Ce6Fe2Ga (Immm, No. 71) by r2SCAN -> conventional cell volume (36 atoms) 949.3 Å³, volume per atom 26.37 Å³
Ti2NbIn (P4/mmm, No. 123) by r2SCAN -> volume of the conventional unit cell 73.16 Å³, number of atoms in the cell 4, volume per atom 18.29 Å³
Cs3Sm2AcSe6 (C2/m, No. 12) by r2SCAN+rVV10 -> unit cell volume (Z = 2) 836.6 Å³
AgZnAs (F-43m) by PBEsol -> volume of the conventional unit cell (12 atoms) 227.5 Å³, volume per atom 18.96 Å³
CdCoO2 (R3m, No. 160) by PBE (remark: not the ground state) -> volume of the conventional unit cell (hexagonal axes) 170.9 Å³, number of atoms in the cell 12, volume per atom 14.24 Å³
antifluorite sodium oxide by r2SCAN+D3 -> conventional cell volume (12 atoms) 162.0 Å³
Nb4Ta3Mo2 (P-3m1, No. 164) by PBEsol -> volume of the unit cell (9 atoms) 152.7 Å³
NbRu2RhAl2 (P4mm, No. 99) by SG4 -> unit cell volume 84.13 Å³, number of atoms in the cell 6
Sn2SSe3 (P3m1, No. 156) by PBE+D3(BJ) -> unit-cell volume 296.1 Å³, number of formula units Z 2
AgIn3 (P-6m2) by PET-MAD-S 1.6 (machine-learned potential) -> cell volume V (Z = 1) 94.04 Å³
YMgAu (P-62m, No. 189) by r2SCAN -> unit cell volume 203.0 Å³, number of atoms in the cell 9
rubidium hexachloroplumbate (Fm-3m, No. 225) by r2SCAN -> unit cell volume 1084 Å³, number of atoms in the cell 36, volume per atom 30.11 Å³
C6H14CuO8 (P21/c, No. 14) by r2SCAN+rVV10 -> cell volume V (Z = 2) 464.0 Å³
ordered Hf0.75Zr0.25O2 (Cc, No. 9) by r2SCAN -> unit-cell volume 473.4 Å³, number of atoms in the cell 48, volume per atom 9.862 Å³
ZrCuIn (P63mc) by vdW-DF3-opt2 -> cell volume 112.3 Å³, number of atoms in the cell 6, volume per atom 18.71 Å³
Si2GeSn (P2/m, No. 10) by PBEsol -> cell volume V 192.2 Å³, number of formula units Z 2